Simulation summary

With r2SCAN+rVV10, we obtain for MgH2Cl2 [C2/m] a volume of the conventional unit cell (10 atoms) of 187.4 Å³. Calculations on rhombohedral strontium scandium arsenide (SrSc3As3) [R-3c] with DFT (r2SCAN) yield a volume of the conventional unit cell (hexagonal axes) of 959.3 Å³, a number of atoms in the cell of 42 and a volume per atom of 22.84 Å³. With DFT (r2SCAN), we obtain for PtCdAg3 [Cm] a unit-cell volume (10 atoms) of 172.2 Å³. With DFT (r2SCAN), we obtain for monoclinic Ag2HgSnS3Te [Cm] a unit cell volume of 426.4 Å³ and a number of atoms in the cell of 16. With DFT (PBEsol), we obtain for tetragonal hafnium tungsten nitride (HfWN2) [P4/mmm] a volume of the unit cell (Z = 1) of 42.70 Å³. Calculations on rhombohedral CdAl4As4Se [R3m] with MACE-MPA-0 (machine-learned potential) yield a conventional cell volume (hexagonal axes, 30 atoms) of 732.4 Å³. With GAM, we obtain for tetragonal iridium lithium zinc germanide (Ir8Li3ZnGe4) [I4/mmm] a unit-cell volume of 425.4 Å³ and a number of formula units Z of 2. With r2SCAN+U, we obtain for tenorite (CuO) a volume of the unit cell (Z = 4) of 84.88 Å³. With r2SCAN+U+rVV10, we obtain for monoclinic CrCl3 a unit cell volume (16 atoms) of 356.8 Å³ and a volume per atom of 22.30 Å³. With DFT (LDA), we obtain for wurtzite HgTe a unit cell volume (4 atoms) of 130.1 Å³. With DFT (r2SCAN), we obtain for CaSc2O4 [Pnma] a unit cell volume of 328.7 Å³ and a number of formula units Z of 4. Calculations on monoclinic Mo4Fe4GeSi3 [Pm] with DFT (r2SCAN) yield a cell volume of 159.4 Å³ and a number of atoms in the cell of 12.